First-principles data

Within r2SCAN + SOC, CsYMnCl$_6$ (cesium yttrium manganese chloride) (P312) is found to have a MAE/V of -0.0017 MJ/m³, an E$_{MCA}$ of -0.0033 meV per magnetic atom and a μ₀M_spin of 0.19 T.

GaCrF$_3$ (gallium chromium fluoride) (P$\bar{1}$) was studied in r2SCAN + SOC, where its MAE/V equals 0.55 MJ/m³ and its E$_{MCA}$ equals 0.25 meV per magnetic atom.

Within r2SCAN + SOC, SrMn$_2$As$_2$ (strontium manganese arsenide) (I4/mmm) is found to have a MAE/V of 0.49 MJ/m³.

Within r2SCAN + SOC, Ba$_4$Mn$_3$TiO$_{12}$ (barium manganese titanium oxide) (R$\bar{3}$m) is found to have a MAE/V of -0.17 MJ/m³ and an E$_{MCA}$ of -0.092 meV per magnetic atom.

Within r2SCAN + SOC, TcBr$_3$ (technetium bromide) (Pmmn) is found to have a MAE/V of 0.11 MJ/m³ and an E$_{MCA}$ of 0.077 meV per magnetic atom.

intermetallic Fe$_{11}$Co$_5$ (P4/mmm) was studied in r2SCAN + SOC, where its MAE/V equals 0.11 MJ/m³, its E$_{MCA}$ equals 0.0078 meV per magnetic atom, its anisotropy field equals 0.11 T, its magnetic hardness parameter κ equals 0.15, its theoretical limit of the magnetic energy product (BH)_max equals 208 kJ/m³ and its μ₀M_spin equals 2.48 T.

intermetallic Ru$_2$MnAl (Fm$\bar{3}$m) was studied in r2SCAN + SOC, where its MAE/V equals -0.49 MJ/m³ and its E$_{MCA}$ equals -0.16 meV per magnetic atom.

intermetallic FeRh$_8$ (I4/mmm) was studied in r2SCAN + SOC, where its MAE/V equals 1.63 MJ/m³, its E$_{MCA}$ equals 1.2 meV per magnetic atom and its μ₀M_spin equals 0.17 T.

Within r2SCAN + SOC, F$_3$FeI (P2$_1$/c) is found to have a MAE/V of 1.09 MJ/m³ and an E$_{MCA}$ of 0.73 meV per magnetic atom.